R3̄m NaLuS₂ (101̄4)/Fm3̄m CaS (100) was studied in r2SCAN+rVV10 with HSE06 band edges, where its hole barrier from the film into the substrate equals 0.107 eV and its electron barrier from the substrate into the film equals -0.0407 eV.